DFT results

Formula & Space group & Case & Theory & Result \\
\hline
Pd2GeSi & Pmc21 & (110) surface, slab: large & RPBE & RPBE-calculated hydrogen adsorption energy ΔE_H* -0.42 eV; RPBE-calculated adsorption energy E$_{ads}$ for CO -0.41 eV; difference in adsorption energy (H minus CO) calculated with the RPBE functional -0.02 eV \\
Y6GeTe5 & P-3m1 & (01-14) surface & RPBE & RPBE-calculated hydrogen adsorption energy ΔE_H* 0.05 eV \\
Sc$_{2}$Ni$_{2}$SnTe & I$\bar{4}$2d & - & RPBE & RPBE-calculated hydrogen adsorption energy ΔE_H* -0.59 eV \\
TiNb$_{4}$S$_{4}$(10$\bar{1}$) surface & Cm & - & RPBE & RPBE-calculated hydrogen adsorption energy ΔE_H* -0.02 eV \\